First-principles data

- CoPt4 (I4/mmm): PBEsol+DMFT long-time d-shell moment in the paramagnet (maximum over sites) 1.443 μ_B, largest instantaneous d-electron local moment 1.845 μ_B
- Bi$_{10}$Ca$_{2}$O$_{17}$ (P1): r²SCAN+rVV10 and r²SCAN (remark: signs depend on the cell's orientation) e$_{21}$ 0.08 C m⁻², e$_{22}$ 0.40 C m⁻², e$_{23}$ 0.10 C m⁻², e$_{24}$ 0.05 C m⁻², e$_{25}$ -0.20 C m⁻², e$_{26}$ 0.56 C m⁻²